First-principles data

r²SCAN run on silver, +3% (111) biaxial strain finished: a-axis lattice constant = 4.153 Å, crystal density = 10.03 g cm⁻³, average nearest-neighbor distance ⟨dNN⟩ = 2.882 Å, distance from silver to the closest atom in its first coordination shell = 2.882 Å, maximum distance from Ag to its first-shell neighbors = 2.989 Å, out-of-plane strain ε⊥ for the (111) orientation = -2.583 % [experimental value: unstrained Ag (cubic close-packed, Fm-3m): density 10.5 g/cm³; unstrained Ag (fcc, Fm-3m): a = 4.085 Å]
GGA-PBE run on sillenite-type Bi12TiO20 finished: a-axis lattice constant = 10.356 Å [experimental value: a = 10.176 Å (γ, bcc sillenite)]